{"formula": "Ti₆O(101̄1) (P3̄1c)/ZnGa₂S₄(100) (I4̄)", "xc": "r²SCAN+rVV10", "shortest distance across [Å]": 2.29, "interface dipole [eV]": -1.57}
{"formula": "C(0001) (P6₃/mmc)/Cu₂GeSe₃(010) (Cc)", "xc": "r²SCAN+rVV10", "shortest distance across [Å]": 3.37, "interface dipole [eV]": -0.27}
{"formula": "NaNO₃(0001) (R3̄c)/GeO₂(101) (P4₂/mnm)", "xc": "r²SCAN+rVV10", "shortest distance across [Å]": 2.04}
{"formula": "P4/mmm MnIr(110) on R3m InSe(0001)", "xc": "r²SCAN+rVV10", "shortest distance across [Å]": 2.47, "interface dipole [eV]": 0.22}
{"formula": "Fm-3m ScN(100) on Fd-3m Si(111)", "xc": "r²SCAN+rVV10", "shortest distance across [Å]": 1.79}
{"formula": "PdCu₃(100) (Pm3̄m)/ZnSe(100) (F4̄3m)", "xc": "r²SCAN+rVV10", "shortest distance across [Å]": 2.38, "interface dipole [eV]": -1.55}
{"formula": "CoSi₂(111) (Fm3̄m)/Ag₂GeS₃(010) (Cmc2₁)", "xc": "r²SCAN+rVV10", "shortest distance across [Å]": 2.19, "interface dipole [eV]": 0.39}
{"formula": "Co(100) (Fm3̄m)/WO₃(001) (P4/nmm)", "xc": "r²SCAN+rVV10", "shortest distance across [Å]": 2.01, "interface dipole [eV]": -1.37}
{"formula": "RuO₂(100) (P4₂/mnm)/Ba₂TiO₄(101̄) (P2₁/c)", "xc": "r²SCAN+rVV10", "shortest distance across [Å]": 1.87, "interface dipole [eV]": 2.07}
{"formula": "P63/mmc Zr3Al3C5(0001) on Pnma SnS(100)", "xc": "r²SCAN+rVV10", "shortest distance across [Å]": 2.34, "interface dipole [eV]": -1.08}
{"formula": "Fm-3m Rh(100) on Pbca PdS2(001)", "xc": "r²SCAN+rVV10", "shortest distance across [Å]": 2.18, "interface dipole [eV]": 0.38}
{"formula": "R-3m PtCoO2(01-12) on P42/mnm MgSb2O6(001), fit 2", "xc": "r²SCAN+rVV10", "shortest distance across [Å]": 1.83, "interface dipole [eV]": -0.932}